First-principles data

[PBEsol+DMFT at 600 K with a fixed double counting] pyrochlore Hg₂Ru₂O₇, double counting: fixed, bands: pbesol, kelvin: 600: magnetic-ion character at the poorer band edge in DMFT, set to 0 if gapless or if a wide band determines the gap = 0.00 %
[DFT-r2SCAN] La₄Ti₃O₁₂ (space group R3̄): valence-band hole effective mass within the ab plane = 4.4 mₑ, mh* (∥ c) = 1.4 mₑ
[r²SCAN with hybrid band edges] amorphous B₀.₉Al₀.₁O₁.₂₉N₀.₁₄ deposited on GaN (remark: a learned potential made the glass): hole injection barrier = 1.10 eV
[DFT-PBEsol] Fe₂NiSn₃ (space group Cmmm): mean atomic volume = 16.9 Å3/atom
[r²SCAN+rVV10] Cd(101̄0) on a Ca₃WO₆(001) substrate (remark: this method failed a lab check: work of separation): work of separation W_sep = 0.85 J m⁻²
[DFT-r2SCAN] YWN₃ (space group Cmcm): rigidity modulus = 77.3 GPa, elastic modulus = 199 GPa, Poisson ratio (ν) = 0.29, mass per unit volume = 7.67 g cm⁻³, B = 152 GPa, A^U = 0.44
[r²SCAN+U] NiGeSbO6 (space group P-31c): me* = 6.00 mₑ
[DFT-r2SCAN] NdBO₃ (space group Pnma), 300 K: 50% thermal conductivity accumulation frequency at 100 nm grain size = 79 1/cm, 90% thermal conductivity accumulation frequency at 100 nm grain size = 257 1/cm
[DFT-r2SCAN] Cs₃La(AsO₄)₂ (space group P3̄m1): energy spacing of the two uppermost valence bands = 0.00 eV
[DFT-HSE06] LiYAsH (space group P4/nmm): calculated lowest direct bandgap = 1.22 eV, calculated electronic band gap Eg with SOC included = 1.11 eV
[DFT-r2SCAN] Ti2Rh5Ga (space group Pbam): Bader partial charge averaged over Ti sites = 1.55 e, Bader partial charge averaged over Rh sites = -0.70 e, Bader partial charge averaged over Ga sites = 0.41 e
[DFT-r2SCAN] Bi₂ZnO₄ (space group C2/m): calculated band gap = 2.23 eV
[DFT-r2SCAN] pyrite-type GeN2 (space group Pa-3): principal EFG component Vzz at the Ge site = 0.084 ×10²¹ V/m², η of the EFG at Ge = 0.00, size of the Ge NMR quadrupolar coupling CQ = 0.399 MHz, highest Ge NQR frequency = 0.066 MHz, principal EFG component Vzz at the N site = 8.42 ×10²¹ V/m², η of the EFG at N = 0.00
[DD-RSH-CAM] chalcopyrite CdSiAs₂ (space group I4̄2d), Cd antisite on the As site: (1+/0) donor level above the valence band = 1.03 eV, (1+/0) donor level below the conduction band = 0.48 eV, (0/1−) acceptor level above the valence band = 1.19 eV, (0/1−) acceptor level below the conduction band = 0.32 eV
[r²SCAN+rVV10] tetragonal BiOBr, 300 K: κL along a = 4.9 W/mK, b-axis lattice thermal conductivity = 4.9 W/mK, κL along c = 0.96 W/mK
[HSEsol] CaYZn₂Ge₂ (space group P3̄m1) (remark: without LO-TO splitting): ω_max(Γ) = 258 1/cm